DFT results

Calculations on BCu2S4Sr in I-42m, #121 with r2SCAN yield a C11 of 147 GPa, a C12 of 72.5 GPa, a C13 of 57.1 GPa, a C33 of 81.3 GPa, a C44 of 38.0 GPa and a C66 of 52.4 GPa.

With r2SCAN, we obtain for GaSe8Ta2V2 in Imm2, #44 a C11 of 125 GPa, a C12 of 26.5 GPa, a C13 of 40.3 GPa, a C22 of 103 GPa, a C23 of 40.1 GPa and a C33 of 101 GPa.

With r2SCAN, we obtain for Ta4Nb3Au2 in C2/m a C44 of 76.2 GPa, a C55 of 75.6 GPa, a C66 of 76.6 GPa, a C15 of -18.9 GPa, a C25 of 1.9 GPa and a C35 of 12.7 GPa.

Calculations on GeIrSn2Sr in I4mm, #107 with r2SCAN yield a C11 of 122 GPa, a C12 of 44.2 GPa, a C13 of 59.1 GPa, a C33 of 127 GPa, a C44 of 31.1 GPa and a C66 of 33.6 GPa.